Computed values

| Crystal | Case | Method | CBM depth below vacuum [eV] |
|---|---|---|---|
| ZnI2 | sheet | DFT (r2SCAN) | 4.0 |